Simulation summary

When hexagonal Cs1 F6 K1 V2 [P63/mmc] is calculated with r2SCAN+U, the unit cell volume is 317.8 Å³ and the number of formula units Z is 2.